DFT results

crystal, space group, theory, remark, E_f [eV/atom]
CaO₇U₂, No. 166, r2SCAN, -, -3.35
YFe3, R-3m, revPBE, -, -0.06
AsBa₄Pt, No. 140, r2SCAN, -, -0.86
AsNiY, No. 187, MACE-MPA-0 (machine-learned potential), -, -1.06
Ag₆AsO₈Sb, No. 195, r2SCAN, -, -0.69
Ag₂BiIn₅Ni₂, No. 156, LDA, -, 0.00
C₂SSc₄, No. 63, r2SCAN, -, -1.09
Na2Fe2OSe2, I4/mmm, r2SCAN, -, -1.05
Ba₂F₇Y, No. 14, r2SCAN, -, -4.32
Ba₄O₁₂U₃Y, No. 12, r2SCAN+U, -, -3.50
Au₇Bi₂CdPd₈, No. 8, HSE06, doubtful: it includes the strain energy of another functional's geometry, -0.24
Li₄O₆PdSn, No. 5, r2SCAN, -, -1.75